1. H<sub>6</sub>O<sub>6</sub>PtRb<sub>2</sub> (P-3): r²SCAN+SOC valence spin splitting 0.00 meV, valence spin splitting coefficient α 0.00 eV Å, conduction spin splitting 0.00 meV, conduction spin splitting coefficient α 0.00 eV Å
2. C<sub>10</sub>H<sub>12</sub>BrNO<sub>2</sub> (P2<sub>1</sub>): r²SCAN+SOC valence spin splitting 0.00 meV, conduction spin splitting 0.00 meV
3. Rb6IBr5 (C2/m): r²SCAN+SOC valence spin splitting 0.00 meV, valence spin splitting coefficient α 0.00 eV Å, conduction spin splitting 0.00 meV, conduction spin splitting coefficient α 0.00 eV Å
4. F<sub>6</sub>KRbTe (P3): r²SCAN+SOC valence spin splitting 5 meV, conduction spin splitting 66 meV, conduction spin splitting coefficient α 0.30 eV Å